Computed values

Sn4RhNi [P4/mmm]
functional: r2SCAN meta-GGA
(ρλ)_max (worst transport axis): 19.6 ×10⁻¹⁶ Ω m²

Sc3TaFe8 [P3m1]
functional: r2SCAN meta-GGA
(ρλ)_max (worst transport axis): 35.2 ×10⁻¹⁶ Ω m²
degree of spin polarization of the current: 41 %

Zn11Yb3 [Immm]
functional: r2SCAN meta-GGA
(ρλ)_max (worst transport axis): 18.7 ×10⁻¹⁶ Ω m²

Ti5CN4 [R-3m]
functional: r2SCAN meta-GGA
(ρλ)_max (worst transport axis): 8.88 ×10⁻¹⁶ Ω m²

Sc4PS2 [Cmcm]
functional: r2SCAN meta-GGA
(ρλ)_max (worst transport axis): 28.5 ×10⁻¹⁶ Ω m²

Al4GaAu3Sr2 [P-4m2]
functional: r2SCAN meta-GGA
(ρλ)_max (worst transport axis): 34.3 ×10⁻¹⁶ Ω m²

Ti6NbNi5 [Cmmm]
functional: r2SCAN meta-GGA
(ρλ)_max (worst transport axis): 17.5 ×10⁻¹⁶ Ω m²

SnPd2P [Pnma]
functional: r2SCAN meta-GGA
(ρλ)_max (worst transport axis): 37.9 ×10⁻¹⁶ Ω m²

IrRh5Sc6 [Cmmm]
functional: r2SCAN meta-GGA
(ρλ)_max (worst transport axis): 21.3 ×10⁻¹⁶ Ω m²

Zn2Au6Mg [P-3m1]
functional: r2SCAN meta-GGA
(ρλ)_max (worst transport axis): 11.3 ×10⁻¹⁶ Ω m²

In6IrSr [Pmma]
functional: r2SCAN meta-GGA
(ρλ)_max (worst transport axis): 34.9 ×10⁻¹⁶ Ω m²

PdCo2NiTe6 [R3]
functional: r2SCAN meta-GGA
(ρλ)_max (worst transport axis): 24.7 ×10⁻¹⁶ Ω m²
degree of spin polarization of the current: 52 %

Nb2AuC [R-3m]
functional: r2SCAN meta-GGA
(ρλ)_max (worst transport axis): 17.4 ×10⁻¹⁶ Ω m²

ZnNb4C3 [P6_3/mmc]
functional: r2SCAN meta-GGA
(ρλ)_max (worst transport axis): 149 ×10⁻¹⁶ Ω m²

Zn2Au3Zr [P-3m1]
functional: r2SCAN meta-GGA
(ρλ)_max (worst transport axis): 21.6 ×10⁻¹⁶ Ω m²

CuNi2Ge4 [R-3m]
functional: r2SCAN meta-GGA
(ρλ)_max (worst transport axis): 21.6 ×10⁻¹⁶ Ω m²

Ru5Nb2GeB2 [P4/mbm]
functional: r2SCAN meta-GGA
(ρλ)_max (worst transport axis): 71.8 ×10⁻¹⁶ Ω m²

ZnAu3Ti [C2/m]
functional: r2SCAN meta-GGA
(ρλ)_max (worst transport axis): 26.3 ×10⁻¹⁶ Ω m²
degree of spin polarization of the current: -9 %

AuPt2Mg3Sc3 [P-62m]
functional: r2SCAN meta-GGA
(ρλ)_max (worst transport axis): 27.2 ×10⁻¹⁶ Ω m²

Ir4MgLa2As3 [P-4m2]
functional: r2SCAN meta-GGA
(ρλ)_max (worst transport axis): 25.6 ×10⁻¹⁶ Ω m²

Co2Mg3La9 [P-3m1]
functional: r2SCAN meta-GGA
(ρλ)_max (worst transport axis): 19.6 ×10⁻¹⁶ Ω m²
degree of spin polarization of the current: -24 %

U2Ru3Be [R-3m]
functional: r2SCAN meta-GGA
(ρλ)_max (worst transport axis): 18.6 ×10⁻¹⁶ Ω m²
degree of spin polarization of the current: 3 %

Zn3Ca2Ge [Pmc2_1]
functional: r2SCAN meta-GGA
(ρλ)_max (worst transport axis): 51.6 ×10⁻¹⁶ Ω m²

InZr4AsN2 [P-6m2]
functional: r2SCAN meta-GGA
(ρλ)_max (worst transport axis): 29.1 ×10⁻¹⁶ Ω m²

SnPtDy [P-62m]
functional: r2SCAN meta-GGA
(ρλ)_max (worst transport axis): 48.9 ×10⁻¹⁶ Ω m²

SrMg2ZnSn [I4mm]
functional: r2SCAN meta-GGA
(ρλ)_max (worst transport axis): 21.0 ×10⁻¹⁶ Ω m²

Sn4Ni15Mg [P4/mmm]
functional: r2SCAN meta-GGA
(ρλ)_max (worst transport axis): 44.1 ×10⁻¹⁶ Ω m²
degree of spin polarization of the current: 26 %

TaNiAs2 [P-3m1]
functional: r2SCAN meta-GGA
(ρλ)_max (worst transport axis): 12.3 ×10⁻¹⁶ Ω m²

VRh5Zn4 [P4/mmm]
functional: r2SCAN meta-GGA
(ρλ)_max (worst transport axis): 19.4 ×10⁻¹⁶ Ω m²
degree of spin polarization of the current: -8 %

Al2Ga3La2 [Cmcm]
functional: r2SCAN meta-GGA
(ρλ)_max (worst transport axis): 37.4 ×10⁻¹⁶ Ω m²

SnSc2Te [I4_1/amd]
functional: r2SCAN+rVV10
(ρλ)_max (worst transport axis): 54.9 ×10⁻¹⁶ Ω m²

Y4SnSbTe2 [P2/m]
functional: r2SCAN+rVV10
(ρλ)_max (worst transport axis): 30.8 ×10⁻¹⁶ Ω m²